Computed values

Within DFT-r2SCAN, Y3GeO7 [No. 20] is found to have an energy above hull (E_hull) of 92 meV atom⁻¹, a cohesive energy E_c of 6.38 eV per atom and a mass density of 5.41 g cm⁻³.
C22H24N2O18 [No. 2] was studied in r2SCAN+rVV10, where its energy above hull (E_hull) equals 124 meV atom⁻¹, its cohesive energy E_c equals 5.01 eV per atom and its mass density equals 1.74 g cm⁻³.
Rb8Fe2O7 [No. 14] was studied in r2SCAN+U, where its energy above hull (E_hull) equals 0.0 meV atom⁻¹ and its mass density equals 4.11 g cm⁻³.
Within DFT-r2SCAN, MgSe2O7 [No. 2] is found to have an energy above hull (E_hull) of 17 meV atom⁻¹, a cohesive energy E_c of 3.80 eV per atom and a mass density of 3.25 g cm⁻³.